- Y-Fe compound Y3Fe in Pnma: r²SCAN mean Bader atomic volume of yttrium 23.7 Å^3, mean Bader atomic volume of iron 37.2 Å^3
- Mg5In2 in Ibam: r²SCAN SC gap 0.021 meV, London penetration depth λL 44 nm, coherence length 6100 nm, electronic heat capacity coefficient renormalised by electron-phonon coupling 7.7 mJ/(K² mol of formula units), N_↑(EF) + N_↓(EF) 0.34 per eV per atom, plasma energy ħω_p 5.3 eV
- Zr-Mn-Cu compound Zr3Mn2Cu in P4/mmm: r²SCAN minimum zirconium–copper bond distance d_min 2.83 Å, minimum zirconium–manganese bond distance d_min 2.91 Å
- ordered Mg0.5Hg0.5Te in I-42d, electrons in the conduction band: HSE06 with spin–orbit coupling peak thermoelectric power factor per relaxation time at 300 K 1.4 ×10¹⁰ W/(m K² s), peak thermoelectric power factor per relaxation time at 600 K 3.7 ×10¹⁰ W/(m K² s), peak thermoelectric power factor per relaxation time at 900 K 7.3 ×10¹⁰ W/(m K² s)
- PbUBr6 (lead uranium bromide) in C2/c: r2SCAN+rVV10 minimum uranium–bromine bond distance d_min 2.77 Å, minimum lead–bromine bond distance d_min 2.98 Å
- MnGe2O6 in P42/mnm: r2SCAN+U in-plane (ab) hole effective mass 1.3 m₀, mh* along c 1.9 m₀
- TiIrGeSi in Cmmm: r2SCAN+SOC N(E) within ~0.2 eV of EF 0.656 states/eV per atom
- Ti-V-W compound TiVW2 in Immm, (012) surface plane: r²SCAN E_surf 3.05 J/m²
- SrY2S2F4 in I4/mmm: AFQMC on cohesion (against r2SCAN) change in cohesive energy on going from DFT to auxiliary-field QMC 0.01 eV atom⁻¹
- SrGeF6 in Fm-3m: r²SCAN a 8.411 Å, density 3.062 g/cm^3, avg. NN distance rNN 1.875 Å, shortest center-to-vertex distance in the F coordination polyhedron 1.799 Å, longest F bond length in the first coordination shell 1.799 Å
- Sr2WN3 (strontium tungsten nitride) in P-1: HSE06 calculated lowest direct bandgap 1.75 eV, calculated electronic band gap Eg with SOC included 1.72 eV, calculated direct band gap with SOC 1.76 eV
- Sr2Cu2PuS5 (strontium copper plutonium sulfide) in C2/m: r²SCAN mean Bader atomic volume of strontium 18.7 Å^3, mean Bader atomic volume of copper 13.1 Å^3, mean Bader atomic volume of plutonium 18.4 Å^3, mean Bader atomic volume of sulfur 26.9 Å^3
- SnO2-terminated BaSnO3(001) with a Ni(001) overlayer: r2SCAN+rVV10 with HSE06 band edges n-type SBH 0.0152 eV
- ScZr4As5 (scandium zirconium arsenide) in Immm: r²SCAN principal EFG component Vzz at the Sc site -0.36 ×10²¹ V/m², η of the EFG at Sc 0.93, Sc quadrupolar coupling constant CQ (absolute value) 1.91 MHz, highest Sc NQR frequency 0.370 MHz
- CdGaAsS (11-20) in R3m, 8.1 Å thick: HSE06 E_surf 0.49 J/m²
- GaSb-I: HISS calculated electronic band gap at the HISS level 1.20 eV, calculated HISS minimum direct gap minus fundamental gap 0.00 eV; vs experiment: band gap = 0.75 eV (zincblende, 300 K)